DFT results

crystal & symmetry & theory & result \\
\hline
tetragonal HgSe (mercury selenide) & P4$_{2}$/n & r²SCAN+rVV10 & volume of the conventional unit cell (Z = 8) 478.2 Å³ \\
orthorhombic intermetallic ScZn$_{2}$Ga & Cmcm & r²SCAN & cell volume V 263.4 Å³; number of atoms in the cell 16; volume per atom 16.46 Å³ \\
rhombohedral CdIn$_{4}$P$_{4}$Se & R3m & PET-MAD-S 1.6 (machine-learned potential) & volume of the unit cell (hexagonal axes) 788.1 Å³; number of atoms in the cell 30; volume per atom 26.27 Å³ \\
YGaO2S & P4mm & GGA-PBEsol & volume of the conventional unit cell (Z = 1) 76.01 Å³; volume per atom 15.20 Å³ \\
NiRu3Co2 & Amm2 & PET-OMat-S (machine-learned potential) & cell volume V 147.9 Å³; number of atoms in the cell 12 \\
tetragonal HfZrGe$_{2}$O$_{8}$ & I-4m2 & GGA-PBE & unit-cell volume (24 atoms) 290.2 Å³ \\
Ag3RhF7 & Cm & r²SCAN & volume of the conventional unit cell (22 atoms) 306.9 Å³; volume per atom 13.95 Å³ \\
SnHfO4 & F-43m & PET-MAD-S 1.6 (machine-learned potential) & cell volume (24 atoms) 703.1 Å³; volume per atom 29.30 Å³ \\
cubic Ba$_{2}$BiScO$_{6}$ (barium bismuth scandium oxide) & Fm-3m & r²SCAN+rVV10 & unit-cell volume (Z = 4) 583.2 Å³ \\
tetragonal GeSi$_{3}$ & I-42d & GGA-PBEsol & cell volume V (16 atoms) 330.1 Å³ \\
Cs3LaY2S6 & C2/m & r²SCAN+rVV10 & unit cell volume (Z = 2) 716.6 Å³ \\
HBO2 & Pmn21 & HSE & conventional cell volume 51.04 Å³; number of atoms in the cell 8 \\
In3Al4P4Bi3 & R3m & MACE-MPA-0 (machine-learned potential) & cell volume V (hexagonal axes, Z = 3) 1154 Å³ \\
orthorhombic LaY$_{4}$Bi$_{4}$Sb (lanthanum yttrium bismuth antimonide) & Immm & GGA-PBEsol & volume of the unit cell 619.4 Å³; number of atoms in the cell 20; volume per atom 30.97 Å³ \\
orthorhombic intermetallic Ti$_{5}$PdZn$_{6}$ & Immm & r²SCAN & volume of the unit cell (24 atoms) 362.6 Å³ \\
tetragonal intermetallic ZrIrZn$_{5}$ & P4/mmm & GGA-PBEsol & unit cell volume (Z = 1) 114.6 Å³ \\
monoclinic HfNi$_{3}$P$_{2}$ (hafnium nickel phosphide) & C2/m & r²SCAN & cell volume (Z = 6) 445.7 Å³ \\
monoclinic Ca$_{2}$AgAuO$_{4}$ (calcium silver gold oxide) & C2/m & vdW-DF & cell volume V (Z = 2) 236.0 Å³ \\
cubic ZnIn2S4 & Fd-3m & r²SCAN+rVV10 & unit cell volume (56 atoms) 1191 Å³ \\
DyRh3Si2 & P6/mmm & r²SCAN & unit-cell volume 94.86 Å³; number of formula units Z 1 \\
orthorhombic intermetallic Ni$_{2}$CuAl$_{3}$ & Cmmm & EAM (force field) & volume of the conventional unit cell (12 atoms) 162.2 Å³ \\
rhombohedral RaSrBr$_{4}$ (radium strontium bromide) & R-3m & GGA-PBEsol & conventional cell volume (hexagonal axes) 644.1 Å³; number of atoms in the cell 18 \\
Cu2Al2Te3Se & C2 & r²SCAN+rVV10 & conventional cell volume 408.5 Å³; number of formula units Z 2; volume per atom 25.53 Å³ \\
trigonal Mg$_{4}$SnSiO$_{8}$ & P3m1 & TPSS & conventional cell volume 160.5 Å³; number of formula units Z 1 \\